DFT results

GGA-PBEsol gives K3IO [Pm-3m] (remark: without LO-TO splitting) a highest zone-center phonon frequency of 215 cm-1. vdW-DF-cx gives a freestanding sheet of hexagonal BN [P-6m2, no. 187] (4L) a cleavage energy of 0.4 J/m2. PW91 gives tetragonal VTiNbN3 [I4mm, no. 107] (remark: doubtful: it includes the strain energy of another functional's geometry) a formation energy of -1.2 eV/atom. r²SCAN+rVV10 gives monoclinic Cd5Te4Cl2 [C2, no. 5] a mean electron effective mass of 0.13 m_e. r²SCAN predicts that zinc-blende BSb has a calculated smallest direct gap of 2.852 eV. MACE-MPA-0 (machine-learned potential) gives hexagonal Ta2WN3 [P-6, no. 174] a lowest optical phonon at the zone centre (negative if imaginary) of 34.84 cm⁻¹. r²SCAN predicts that NiHg [Pm-3m] has a density of 14.31 g/cm³, an energy above competing phases of 234 meV/atom, a cohesive energy of 2.33 eV/atom and a states at Fermi level of 0.58 per eV per atom. When NiHg (AuCu (L1_0) type, P4/mmm) is measured, the density is 15.4 g/cm³ (X-ray density, X-ray diffraction). r²SCAN+rVV10 gives orthorhombic Cs2C2 [Immm, no. 71] a density of 3.51 g/cm³, an energy above competing phases of 229 meV/atom and a cohesive energy of 4.07 eV/atom. GGA-PBE gives HfCr2 [Fd-3m] a density of 10.52 g/cm³, an energy above competing phases of -84 meV/atom, a cohesive energy of 4.98 eV/atom and a states at Fermi level of 0.57 per eV per atom. In the lab, HfCr2 (C14, P63/mmc) shows a density of 10.2 g/cm³. r²SCAN predicts that hexagonal Hf4Al3 [P6/mmm, no. 191] has a density of 9.89 g/cm³, an energy above competing phases of -45 meV/atom, a cohesive energy of 5.62 eV/atom and a states at Fermi level of 0.33 per eV per atom. In the lab, it shows a density of 9.844 g/cm³ (X-ray). r²SCAN+U gives tetragonal MnSO4 [I-4, no. 82] a net magnetic moment of 0.0 μB/atom. rev-vdW-DF2 gives LiBrO3·H2O [P1] a volume of 11 Å³/atom. GGA-PBEsol predicts that TaNbRu2 [P4/mmm] has a bulk modulus of 254 GPa. an independent-particle absorption spectrum (r²SCAN, shifted to HSE06's gap) gives orthorhombic CdSnSCl2 [Cmcm, no. 63] (gap: HSE06, wavelength: 589, thickness: 500) a calculated height of the onset of absorption above the band gap of 0.15 eV, a refractive index at 589 nm of 2.33 and a birefringence at 589 nm of 0.098. GGA-PBEsol gives ZrRuN [P4/nmm] (on the lattice of ZrWN) a density of states within about 0.2 eV of the Fermi level of 0.884 states/eV per atom, a spin polarisation near the Fermi level of 12.10 %, a largest spin moment on one atom of 0.320 μB, a Drude plasma energy (mean over directions) of 4.846 eV, a Drude plasma energy (in the basal plane) of 5.787 eV and a Drude plasma energy (along c) of 1.869 eV. r²SCAN predicts that monoclinic Cs2NiO3 [C2/c, no. 15] has a density of 4.17 g/cm³ and a cohesive energy of 3.59 eV/atom. linear response in PBEsol predicts that orthorhombic NaPd3H2 [Cmmm, no. 65] has an electron-phonon coupling λ of 0.38. GGA-PBEsol predicts that monoclinic TlBiTeSe [C2/m, no. 12] has a mean distance from Se to its 6 nearest neighbours of 3.088 Å and a mean distance from Te to its 6 nearest neighbours of 3.226 Å. diffusion Monte Carlo on cohesion (with LDA's fixed nodes) gives rhombohedral KCoS2 [R-3m, no. 166] a cohesive energy by diffusion Monte Carlo of 3.14 eV per atom. r²SCAN gives orthorhombic LuTeI [Pmmn, no. 59] an electronic permittivity of 6.00. r²SCAN+rVV10 gives MnCuAs [Pnma] a density of 7.17 g/cm³, an energy above competing phases of 51 meV/atom and a cohesive energy of 3.81 eV/atom. r²SCAN predicts that cubic V11Al5 [Pm-3m, no. 221] has a density of 5.03 g/cm³, an energy above competing phases of 23 meV/atom, a cohesive energy of 4.60 eV/atom and a states at Fermi level of 0.65 per eV per atom. DFT-LDA predicts that tetragonal KHgBi [I4_1md, no. 109] has a net magnetic moment of 0.0 μB/atom. GGA-PBE gives hexagonal Sc3CoAl3Si2 [P-62m, no. 189] a density of 3.68 g/cm³, an energy above competing phases of -44 meV/atom, a cohesive energy of 4.82 eV/atom and a states at Fermi level of 0.33 per eV per atom. r²SCAN+U+rVV10 gives VTcF6 [R-3] a calculated band gap of 0.7 eV. r²SCAN with independent particles and r²SCAN's gap predicts that tetragonal Sr6N2Te3 [I4/mmm, no. 139] has an electronic permittivity by independent particles of 6.03 and a spread of the onset of absorption between polarisations of 0.33 eV. r²SCAN+U gives orthorhombic Ca4Mn3O9 [Imm2, no. 44] a calculated least direct gap of 1.77 eV. r²SCAN gives rhombohedral CaNiF6 [R-3, no. 148] a density of 3.46 g/cm³, an energy above competing phases of -95 meV/atom and a cohesive energy of 4.18 eV/atom. r²SCAN+rVV10 predicts that monoclinic RbK2LuBr6 [P2_1, no. 4] has a net magnetic moment of 0.0 μB/atom. WC gives hexagonal Zr2RuC [P6_3/mmc, no. 194] (remark: doubtful: it includes the strain energy of another functional's geometry) a formation energy of -0.5 eV/atom. r²SCAN predicts that monoclinic IrSbAs [P2_1/c, no. 14] has a Debye mean of the sound speeds of 3.30 km/s, a highest sound speed in any direction of 5.61 km/s, a lowest sound speed in any direction of 2.54 km/s, an acoustic impedance of a polycrystal of 55.0 MRayl and a least lattice thermal conductivity at 300 K by Cahill's model of 0.77 W/(m K). r²SCAN+rVV10 gives orthorhombic Cs2SrBr2Cl2 [I2_12_12_1, no. 24] a calculated band gap of 5.1 eV.